Computed values

With r2SCAN+rVV10, we obtain for CsTa5W10SnSb2 (C2/m) a conventional cell volume of 1513 Å³ and a number of atoms in the cell of 76.

Calculations on In2CdSiO6 (R-3, #148) with PBEsol+D3 yield a conventional cell volume (hexagonal axes, Z = 3) of 340.3 Å³.

Calculations on alpha-gallium orthoarsenate with r2SCAN+rVV10 yield a conventional cell volume (Z = 3) of 239.6 Å³ and a volume per atom of 13.31 Å³.

With PET-MAD-S 1.6+D3(BJ) (machine-learned potential), we obtain for InScN2 (Pna21, #33) a conventional cell volume (16 atoms) of 237.1 Å³.